DFT results

tetragonal Cd4CoCu3 (P4/mmm)
functional: PBEsol+DMFT
electronic specific heat coefficient Cel/T: 23.224 mJ/(mol K²)